We ran DFT (r2SCAN) on amorphous Ni75P25 (remark: a learned potential made the glass) and found that its harmonic heat capacity (100 K) is 0.244 J/(g K), its harmonic heat capacity (150 K) is 0.333 J/(g K), its harmonic heat capacity (200 K) is 0.384 J/(g K), its harmonic heat capacity (250 K) is 0.413 J/(g K), its harmonic heat capacity (300 K) is 0.432 J/(g K) and its harmonic heat capacity (400 K) is 0.452 J/(g K).

When TiNi9Ge2 (P4/mmm, #123) is calculated with DFT (r2SCAN), the field gradient Vzz (Ti) is 1.02 ×10²¹ V/m², the field gradient's asymmetry (Ti) is 0.00, the quadrupole coupling size (Ti) is 6.10 MHz, the highest NQR line (Ti) is 1.31 MHz, the field gradient Vzz (Ge) is 0.48 ×10²¹ V/m² and the field gradient's asymmetry (Ge) is 0.00.

When TiReCo4 (F-43m) (on the lattice of TiMnCo4) is calculated with DFT (r2SCAN), the density of states within about 0.2 eV of the Fermi level is 1.005 states/eV per atom, the spin polarisation near the Fermi level is -27.08 % and the largest spin moment on one atom is 1.741 μB.

We ran r2SCAN+rVV10 on a (100)-oriented La2NiBi surface (Pnma, #62) (Bi termination above La) and found that its work function is 3.3 eV.

We ran r2SCAN with HSE06 band edges on the interface between Ti3Pt and GaSb(110) (remark: this method failed its lab check) and found that its electron barrier is 0.25 eV and its hole barrier is 0.28 eV.

We ran r2SCAN+U on Sr2InMoO6 (I4/mmm, #139) and found that its mean Bader charge (Sr) is 1.65 e, its mean Bader charge (In) is 2.01 e, its mean Bader charge (Mo) is 2.68 e and its mean Bader charge (O) is -1.33 e.

We ran PET-OMat-S (machine-learned potential) on NbCo2Zn (Fm-3m, #225) (biaxial ε∥ = +1.2%, (001) plane) and found that its volume is 13 Å³ per atom.

When HfGe (Pnma) is calculated with DFT (r2SCAN), the volume is 18 Å³ per atom.

When CaTi(BO3)2 (R-3, #148) is calculated with DFT (r2SCAN), the mean phonon frequency (Ca) is 198 cm-1, the mean phonon frequency (Ti) is 311 cm-1, the mean phonon frequency (B) is 887 cm-1 and the mean phonon frequency (O) is 502 cm-1.

We ran DFT (r2SCAN) on the (40-1) facet of GaNbO4 (gallium niobate) (C2/m, #12) and found that its surface energy is 0.8 J/m².

When RbTi4O8 (Cm, #8) is calculated with r2SCAN+U, the electron mass (along b) is 1.4 m_e and the electron mass (along a) is 31 m_e.

When RbCaSbI6 (P312) (+1.5% biaxial strain in the (0001) plane) is calculated with hybrid DFT (HSE06), the strain normal to the (0001) plane is -2.233 %.